Computed values

intermetallic MgNi$_{2}$Ga (P4/mmm) was studied in SOGGA, where its lowest optical-branch frequency at the BZ center (negative for an imaginary mode) equals 144.0 cm^-1.
Within HSE12s, intermetallic TaCuGaAl (Pmmm) is found to have a lowest optical-branch frequency at the BZ center (negative for an imaginary mode) of 128.6 cm^-1.
intermetallic Nb$_{2}$Pd (I4/mcm) (-2.4% biaxial strain in the (001) plane) was studied in MACE-MPA-0 (machine-learned potential), where its lowest optical-branch frequency at the BZ center (negative for an imaginary mode) equals 83.47 cm^-1.
Within GFN1-xTB (tight binding), WC-type ZrS is found to have a lowest optical-branch frequency at the BZ center (negative for an imaginary mode) of 175.4 cm^-1.
intermetallic HfNb$_{5}$Pd$_{2}$ (Immm) (-1% biaxial strain in the (100) plane) was studied in r²SCAN, where its lowest optical-branch frequency at the BZ center (negative for an imaginary mode) equals 71.27 cm^-1.
Within GGA-PBEsol, GaIn$_{4}$P$_{2}$Sb$_{3}$ (R3m) is found to have a lowest optical-branch frequency at the BZ center (negative for an imaginary mode) of 26.05 cm^-1.
Within SevenNet-0 (machine-learned potential), NaLiAu$_{2}$F$_{8}$ (sodium lithium gold fluoride) (C2/m) is found to have a lowest optical-branch frequency at the BZ center (negative for an imaginary mode) of 34.10 cm^-1.
intermetallic BaLa$_{2}$Fe (R-3m) was studied in r²SCAN, where its lowest optical-branch frequency at the BZ center (negative for an imaginary mode) equals -78.66 cm^-1.
Within MACE-MPA-0 (machine-learned potential), Pd2PtHg2O8 (C2/m) is found to have a lowest optical-branch frequency at the BZ center (negative for an imaginary mode) of 60.03 cm^-1.
intermetallic TiNbRu$_{3}$Ag (Amm2) was studied in HSE, where its lowest optical-branch frequency at the BZ center (negative for an imaginary mode) equals 75.80 cm^-1.
2H-CuYO$_{2}$ (-1.6% biaxial strain in the (10-10) plane) was studied in GGA-PBEsol, where its lowest optical-branch frequency at the BZ center (negative for an imaginary mode) equals 23.51 cm^-1, its direction-averaged lattice contribution to the thermal conductivity at 300 K equals 12.87 W/(m·K), its 300 K lattice thermal conductivity (LTC) transverse to the c axis equals 12.85 W/(m·K), its c-axis lattice thermal conductivity at 300 K equals 12.91 W/(m·K) and its average κ$_{L}$ at 300 K (isotopically pure) equals 13.01 W/(m·K).
Within GGA-PBEsol, intermetallic Sc$_{3}$Ru$_{2}$Cd (P4/mmm) is found to have a lowest optical-branch frequency at the BZ center (negative for an imaginary mode) of 80.03 cm^-1.
Within PET-MAD-S 1.6 (machine-learned potential), V$_{3}$SnC$_{2}$ (vanadium tin carbide) (P6$_{3}$/mmc) is found to have a lowest optical-branch frequency at the BZ center (negative for an imaginary mode) of 64.66 cm^-1.
Li$_{2}$GeMoN$_{4}$ (I-4) (-1% biaxial strain in the (001) plane) was studied in PET-OMAD-S (machine-learned potential), where its lowest optical-branch frequency at the BZ center (negative for an imaginary mode) equals 238.5 cm^-1.
Within GGA-PBEsol, KCoO$_{2}$ (potassium cobalt oxide) (P4/nmm) (+2% biaxial strain in the (001) plane, other dimensions held) (remark: not the ground state) is found to have a lowest optical-branch frequency at the BZ center (negative for an imaginary mode) of 94.66 cm^-1.
Within r²SCAN+D3(BJ), Cs$_{2}$LiInF$_{6}$ (cesium lithium indium fluoride) (P-3m1) is found to have a lowest optical-branch frequency at the BZ center (negative for an imaginary mode) of 46.73 cm^-1, an average high-frequency dielectric constant of 2.209, a long-wavelength index of refraction (isotropic average) of 1.486 and a Δn (n$_{e}$ − n$_{o}$) of 0.009.
Within GGA-PBEsol, RaPbCl$_{6}$ (radium lead chloride) (R-3) is found to have a lowest optical-branch frequency at the BZ center (negative for an imaginary mode) of 33.33 cm^-1.
CaCu$_{4}$As$_{2}$ (calcium copper arsenide) (R-3m) (+6.75% shear strain between [0001] and [1-100]) was studied in PET-OMAD-S (machine-learned potential), where its lowest optical-branch frequency at the BZ center (negative for an imaginary mode) equals 59.73 cm^-1.
Within r²SCAN, intermetallic Au$_{2}$Pt (Immm) (on the lattice of Rh2Pt) is found to have a lowest optical-branch frequency at the BZ center (negative for an imaginary mode) of 121.0 cm^-1, a λ of 0.082 and an electron mean free path (EMFP) at 300 K of 67.87 nm.
Within GGA-PBEsol, MgCu$_{2}$SnSe$_{4}$ (magnesium copper tin selenide) (I-4) (+4.5% shear strain between [110] and [001]) is found to have a lowest optical-branch frequency at the BZ center (negative for an imaginary mode) of 55.72 cm^-1.
Within GGA-PBEsol, Rb$_{2}$P$_{2}$SO$_{5}$ (Imm2) is found to have a lowest optical-branch frequency at the BZ center (negative for an imaginary mode) of -69.34 cm^-1, an average high-frequency dielectric constant of 2.420 and a long-wavelength index of refraction (isotropic average) of 1.556.
BiSbSe$_{2}$Te (P2$_{1}$/m) (at 3 GPa) was studied in rVV10, where its lowest optical-branch frequency at the BZ center (negative for an imaginary mode) equals 39.32 cm^-1.
Rb2ThPbSeS3 (Pm) (on the lattice of K2ThPbSeS3) was studied in GGA-PBEsol, where its lowest optical-branch frequency at the BZ center (negative for an imaginary mode) equals 46.89 cm^-1, its average high-frequency dielectric constant equals 5.976 and its long-wavelength index of refraction (isotropic average) equals 2.445.
Within SevenNet-l3i5 (machine-learned potential), ZnSnCl$_{6}$ (zinc tin chloride) (R-3) (on the lattice of CdSnCl6) is found to have a lowest optical-branch frequency at the BZ center (negative for an imaginary mode) of -51.31 cm^-1.